SCAN predicts that Pd5SnGe in P4/mmm (remark: doubtful: it includes the strain energy of another functional's geometry) has a formation energy per atom of -0.56 eV atom⁻¹.

r2SCAN predicts that Al6Cu6La in Immm, No. 71 has a density of states at the Fermi level of 0.25 per eV per atom.